formula, symmetry, system, method, remark, result, measured
Fe1 Mg2 O4, I41/amd, -, HSE06, -, density of states within about 0.4 eV of the Fermi level 0.254 states/eV per atom; spin polarisation near the Fermi level 100 %; largest spin moment on one atom 3.598 μB, -
MnCo2, Fmmm, -, PBEsol, doubtful, density of states within about 0.4 eV of the Fermi level 1.634 states/eV per atom, -
Ag4 Hf1 Mg5, P4/mmm, -, PBEsol, -, density of states within about 0.4 eV of the Fermi level 0.445 states/eV per atom, -
In3Ga3N4As2, P3m1, "Co substituting for Ga (site 2 of 3), 1 in 9", HSE06, -, density of states within about 0.4 eV of the Fermi level 0.088 states/eV per atom; spin polarisation near the Fermi level -0.61 %; net spin moment of the cell 2.969 μB; largest spin moment on one atom 2.650 μB, -
ordered VCuAl0.5In0.5, P4/nmm, "m/n superlattice, m = 2, n = 2", r2SCAN, -, density of states within about 0.4 eV of the Fermi level 0.521 states/eV per atom, -
ordered BaSr0.5Ca3.5Zn, I4mm, at the lattice parameters of Ba2SrCa7Mg2, rev-vdW-DF2, -, density of states within about 0.4 eV of the Fermi level 1.239 states/eV per atom, -
FeB-type HfSi, Pnma, "neutral Si vacancy, 32-atom cell", r2SCAN, -, density of states within about 0.4 eV of the Fermi level 0.382 states/eV per atom, -
TaMo3, Immm, -, HSE06, -, density of states within about 0.4 eV of the Fermi level 0.405 states/eV per atom, -
Cu1 Pd3 Zn2, P4/mmm, -, PBEsol, -, density of states within about 0.4 eV of the Fermi level 0.281 states/eV per atom, -
ordered TiVS0.5Se3.5, P3m1, -, rev-vdW-DF2, -, density of states within about 0.4 eV of the Fermi level 0.485 states/eV per atom; spin polarisation near the Fermi level -15.39 %; largest spin moment on one atom 0.913 μB, -
L12 FePt3, Pm-3m, -, r2SCAN, not the ground state, density of states within about 0.4 eV of the Fermi level 0.796 states/eV per atom; spin polarisation near the Fermi level -31.78 %; largest spin moment on one atom 3.579 μB, "ordered moment = 3.3 μB (Cu3Au type, for Fe, atomically ordered, neutron diffraction)"
Au1 Mg1 Si2 Sr1, F222, -, optPBE-vdW, -, density of states within about 0.4 eV of the Fermi level 0.243 states/eV per atom, -
Cu3AsS4, I-42m, "Sb substituting for S, 1 in 16", HSE06, -, density of states within about 0.4 eV of the Fermi level 0.084 states/eV per atom, -
ScRhIn5, P4/mmm, -, r²SCAN+SOC, -, density of states within about 0.4 eV of the Fermi level 0.328 states/eV per atom, -
Au3Ag, Pmm2, -, SCAN, -, density of states within about 0.4 eV of the Fermi level 0.263 states/eV per atom, -
SrLa5Ag6, Cmmm, -, PBEsol, -, density of states within about 0.4 eV of the Fermi level 0.981 states/eV per atom; shear modulus (Hill average) 17.52 GPa; Young's modulus (Hill average) 47.41 GPa; Poisson's ratio (Hill average) 0.353; longitudinal speed of sound in a polycrystal 3.225 km/s; transverse speed of sound in a polycrystal 1.538 km/s, -
Ag6 Au2 In3 Pd1, P3m1, -, PBEsol, -, density of states within about 0.4 eV of the Fermi level 0.301 states/eV per atom, -
Co6 Fe5 Ga1, Cmmm, -, WC, -, density of states within about 0.4 eV of the Fermi level 0.778 states/eV per atom; spin polarisation near the Fermi level -57.47 %; largest spin moment on one atom 2.741 μB, -
Hf3 N4 Y1, P63/mmc, "neutral missing hafnium atom (v_{Hf}) (site 2 of 2), 48-site supercell", r²SCAN-L, -, density of states within about 0.4 eV of the Fermi level 0.258 states/eV per atom, -
S1 Ti3, Cmcm, "chlorine incorporated on the sulfur sublattice (Cl_{S}), 1/6 substitution", HSE06, -, density of states within about 0.4 eV of the Fermi level 0.504 states/eV per atom, -
V2MnAl, P42/mmc, -, v2-sregTM, -, density of states within about 0.4 eV of the Fermi level 0.806 states/eV per atom, -
Mo1 O5 W1, C2/c, -, PBEsol, -, density of states within about 0.4 eV of the Fermi level 0.456 states/eV per atom, -
Al3 Mo1 Ru4, I4/mmm, -, rev-vdW-DF2, -, density of states within about 0.4 eV of the Fermi level 0.483 states/eV per atom, -
Mo3 Ta1 W5, P-1, "neutral missing molybdenum atom (v_{Mo}) (site 3 of 4), 36-site supercell", HSEsol, -, density of states within about 0.4 eV of the Fermi level 0.398 states/eV per atom, -